ordered Ga0.5Al1.5O3 (space group No. 2) by r2SCAN+rVV10 → unit-cell volume 190.8 Å³, number of atoms in the cell 20
MnCrO4 (manganese chromate) (space group No. 63) by PBE → unit-cell volume 298.1 Å³, number of formula units Z 4
LaCe2O4I (space group P4/mmm) by r2SCAN+U → unit-cell volume 165.9 Å³, number of atoms in the cell 8
Cs4HgP2 (space group No. 166) by r2SCAN+rVV10 → unit-cell volume (hexagonal axes, Z = 3) 917.7 Å³, volume per atom 43.70 Å³